Simulation summary

CsCrP2SeS6 (space group C2); r²SCAN+rVV10; energy separation to the next valence band of the same spin 0.08 eV
Sm2PdO4 (space group Cmce); r²SCAN; me* along c 1.2 m₀; electron effective mass along [010] 1.2 m₀
SrPt2Sb2 (space group P4/nmm); r²SCAN; avg. Bader vol. (Sr) 19.2 Å3; avg. Bader vol. (Pt) 25.7 Å3; avg. Bader vol. (Sb) 23.2 Å3
orthorhombic SrH2(011) deposited on rhombohedral Cs2O(10-14); r²SCAN+rVV10; ideal work of separation 0.598 J/m2; minimum interfacial distance 2.30 angstrom; interface dipole potential step ΔV 1.99 eV
K3Na3FeCl8 (space group C2/m); r²SCAN+U+rVV10; magnetic moment per atom 0.27 μB/atom
Heusler LiNi2Ge (space group Fm-3m); r²SCAN; electron-phonon resistivity at 300 K 9.5 μΩ cm
ZrTiMoPd (space group F-43m), (1 1 0) face, 6.8 Å slab; mBEEF; average DOS within approximately ±0.2 eV of the Fermi level 0.952 states/eV per atom
IrO3 (space group Fd-3m); r²SCAN; magnetic moment per atom 0.00 μB/atom